Calculated properties

Compound; Symmetry; Functional; Remark; Pugh ratio (K/G); Longitudinal speed of sound [km s⁻¹]; Shear wave velocity [km s⁻¹]; Average elastic wave velocity vm [km s⁻¹]; T_Debye [K]; Glass limit of κ_lat [W/(m K)]
gallium aluminum oxide (GaAl7O12); No. 148; r2SCAN meta-GGA; -; 1.64; 10.3; 5.98; 6.64; 963; 2.9
Zr-Ta-Ir compound Zr2TaIr3; No. 71; r2SCAN meta-GGA; metallic, and in good metals electrons carry most of the heat; 2.75; 4.76; 2.36; 2.65; 302; 0.77
RbSr(CO3)F; No. 187; r2SCAN meta-GGA; -; 2.02; 4.78; 2.61; 2.91; 340; 0.86
barium calcium fluoride (BaCa2F6); No. 12; r2SCAN meta-GGA; -; 2.86; 4.32; 2.11; 2.37; 263; 0.66
ZrTiCu; P4/mmm; r2SCAN meta-GGA; metallic, and in good metals electrons carry most of the heat; 2.32; 5.43; 2.84; 3.18; 367; 0.93
C4H6CuN8; No. 14; r2SCAN+rVV10; -; 2.32; 3.89; 2.03; 2.28; 307; 0.91
Sc-Mg-Zr compound Sc2MgZr5; No. 38; r2SCAN meta-GGA; metallic, and in good metals electrons carry most of the heat; 2.16; 4.91; 2.63; 2.93; 305; 0.69
C10H18CdO9; No. 15; r2SCAN+rVV10; -; 1.99; 3.77; 2.07; 2.30; 332; 1.0
Ba3AlO4; Pnma; r2SCAN meta-GGA; -; 1.94; 4.47; 2.47; 2.76; 304; 0.72
erbium palladium silicide (ErPd2Si); No. 62; r2SCAN meta-GGA; metallic, and in good metals electrons carry most of the heat; 2.58; 4.66; 2.36; 2.64; 305; 0.78
BaBiAuSe3; P21/m; r2SCAN+rVV10; -; 2.00; 3.03; 1.66; 1.85; 181; 0.38
Ba8Sr2Zn; Immm; r2SCAN meta-GGA; metallic, and in good metals electrons carry most of the heat; 1.82; 2.20; 1.24; 1.38; 105; 0.17
hafnium germanide (HfGe); No. 62; r2SCAN meta-GGA; metallic, and in good metals electrons carry most of the heat; 1.89; 4.51; 2.51; 2.80; 317; 0.77
Ag3NbSe2S2; No. 35; r2SCAN+rVV10; -; 2.36; 2.91; 1.51; 1.69; 167; 0.36
TeSe2; No. 5; r2SCAN+rVV10; -; 1.63; 2.70; 1.57; 1.74; 169; 0.35
tantalum vanadium molybdenum boride (TaVMo2B4); No. 38; r2SCAN meta-GGA; metallic, and in good metals electrons carry most of the heat; 1.43; 7.92; 4.77; 5.27; 723; 2.1
jadarite NaLiHSiB3O8; -; r2SCAN meta-GGA; -; 1.53; 6.62; 3.91; 4.33; 601; 1.7
copper palladium selenide (CuPd2Se4); No. 227; r2SCAN meta-GGA; metallic, and in good metals electrons carry most of the heat; 3.54; 4.15; 1.88; 2.12; 231; 0.59
hafnium titanium palladium arsenide (Hf2TiPd4As4); No. 6; r2SCAN meta-GGA; metallic, and in good metals electrons carry most of the heat; 2.57; 4.64; 2.35; 2.63; 302; 0.77
Zr4InAsN2; No. 187; r2SCAN meta-GGA; metallic, and in good metals electrons carry most of the heat; 1.65; 6.19; 3.58; 3.98; 463; 1.1
Sc-Ir-Pd-Ga compound Sc2IrPdGa4; No. 38; r2SCAN meta-GGA; metallic, and in good metals electrons carry most of the heat; 2.60; 4.80; 2.42; 2.71; 316; 0.82
Ta-Mn-Ni compound Ta5Mn4Ni; No. 123; r2SCAN meta-GGA; metallic, and in good metals electrons carry most of the heat; 2.31; 5.29; 2.77; 3.10; 382; 1.0
Zr-Zn-Al compound Zr2Zn3Al; No. 25; r2SCAN meta-GGA; metallic, and in good metals electrons carry most of the heat; 1.38; 5.91; 3.59; 3.97; 457; 1.1
Mn3TeO8; No. 1; r2SCAN+U; -; 2.13; 7.24; 3.89; 4.35; 594; 1.8
La4GeSb2; I-42d; r2SCAN+rVV10; metallic, and in good metals electrons carry most of the heat; 1.73; 3.67; 2.09; 2.33; 219; 0.44
yttrium vanadium oxide (YVO4); No. 63; r2SCAN meta-GGA; -; 1.98; 5.63; 3.09; 3.45; 417; 1.1
Ca-Zn-In compound Ca3Zn2In2; No. 65; r2SCAN meta-GGA; metallic, and in good metals electrons carry most of the heat; 1.69; 3.95; 2.27; 2.52; 255; 0.55
Rb4Ag2SbAs; No. 38; r2SCAN+rVV10; -; 2.39; 2.64; 1.37; 1.53; 140; 0.28
Sc-Mg-Au compound ScMgAu; No. 189; r2SCAN meta-GGA; metallic, and in good metals electrons carry most of the heat; 3.60; 4.01; 1.81; 2.04; 223; 0.57
Zr-Pd-Zn compound Zr2Pd2Zn3; No. 12; r2SCAN meta-GGA; metallic, and in good metals electrons carry most of the heat; 2.61; 4.94; 2.49; 2.79; 325; 0.84
ScIr3Si7; R-3c; r2SCAN meta-GGA; metallic, and in good metals electrons carry most of the heat; 1.53; 6.61; 3.91; 4.33; 525; 1.3
Rh-Zn compound Rh2Zn; No. 8; r2SCAN meta-GGA; metallic, and in good metals electrons carry most of the heat; 2.54; 5.48; 2.78; 3.12; 388; 1.1